DFT results

Q: What does r2SCAN meta-GGA give for Ir2RhMg (Imm2, No. 44)?
A: The superconducting temperature at other mu star (0.10) is 0.00 K and the superconducting temperature at other mu star (0.16) is 0.00 K.